Calculated properties

## Mn1 Mo2 O7 (R-3)
r2SCAN+U results
unit-cell volume (hexagonal axes, Z = 3): 588.9 Å³
volume per atom: 19.63 Å³

## Pt2 S7 Se1 Sn2 (Cm)
DFT (PBE) results
unit-cell volume: 560.8 Å³
number of atoms in the cell: 24

## scheelite-type europium(II) molybdate
r2SCAN+U+rVV10 results
unit-cell volume (Z = 4): 322.8 Å³

## MgAgAs-type ScAuSn
DFT (LDA) results
unit-cell volume (Z = 4): 256.9 Å³

## Hg1 Pb3 Se4 (R-3m)
MACE-MPA-0 (machine-learned potential) results
unit-cell volume (hexagonal axes, Z = 3): 684.5 Å³
volume per atom: 28.52 Å³

## Br1 Cl1 Cs1 F1 (Cm)
r2SCAN+rVV10 results
unit-cell volume (8 atoms): 243.0 Å³

## CoPt2Ni5 (I4/mmm)
DFT (r2SCAN) results
unit-cell volume: 190.9 Å³
number of atoms in the cell: 16
volume per atom: 11.93 Å³

## Mo1 N3 Ta2 (R32)
DFT (r2SCAN) results
unit-cell volume (hexagonal axes): 190.7 Å³
number of atoms in the cell: 18

## In1 Pd2 (R3m)
PET-OMAD-S (machine-learned potential) results
unit-cell volume (hexagonal axes, Z = 3): 150.6 Å³

## Ge1 Pt6 Si1 (Cm)
DFT (r2SCAN) results
unit-cell volume (16 atoms): 242.8 Å³

## Pd3 Se4 (C2/m)
PET-OMat-S (machine-learned potential) results
unit-cell volume (14 atoms): 280.3 Å³

## Cd2Hg2ZnSe5 (R3m)
DFT (PBEsol) results
unit-cell volume (hexagonal axes): 816.6 Å³
number of atoms in the cell: 30

## ruthenium oxide (RuO2) (P4_2/mnm)
DFT (r2SCAN) results
unit-cell volume (Z = 2): 62.56 Å³
volume per atom: 10.43 Å³

## C1 La1 Si2 V2 (P4/mmm)
rVV10 results
unit-cell volume (Z = 1): 94.51 Å³

## Au1 Pd1 S4 V2 (P312)
DFT (PBEsol) results
unit-cell volume: 378.1 Å³
number of formula units Z: 3

## Ge1 O5 Sn3 (P2_1)
r2SCANh results
unit-cell volume: 295.6 Å³
number of atoms in the cell: 18

## Br8 In1 Li5 (F-43m)
r2SCAN+rVV10 results
unit-cell volume: 1391 Å³
number of atoms in the cell: 56
volume per atom: 24.84 Å³

## F5 Mn1 Rb2 (P4/mmm)
DFT (r2SCAN) results
unit-cell volume: 150.9 Å³
number of atoms in the cell: 8
volume per atom: 18.86 Å³

## Fe1 In2 Te4 (Cm)
DFT (r2SCAN) results
unit-cell volume: 1450 Å³
number of atoms in the cell: 42

## Mg3 O9 Y4 (R32)
DFT (r2SCAN) results
unit-cell volume (hexagonal axes): 662.9 Å³
number of formula units Z: 3

## C6H6I2N2O (P-1)
rVV10 results
unit-cell volume (Z = 2): 446.1 Å³
volume per atom: 13.12 Å³

## Cu2Zr2O5 (P-1)
DFT (r2SCAN) results
unit-cell volume (Z = 8): 856.8 Å³

## Mo6AlGa (Pm-3)
PET-MAD-S 1.6 (machine-learned potential) results
unit-cell volume (8 atoms): 121.2 Å³

## C3 Hf2 Zr1 (Immm)
DFT (PBE) results
unit-cell volume: 153.0 Å³
number of atoms in the cell: 12